Computed values

BaCoO₂ (space group P3₁21) by r2SCAN+U and HSE06 → largest shear thickness coupling k2 9.2 %, largest clamped film e31f 0.89 C/m², largest harvesting figure 7.1 GPa
Rb₂NaLiZn₂O₄ (space group Cm) by AM05 → calculated band gap 1.71 eV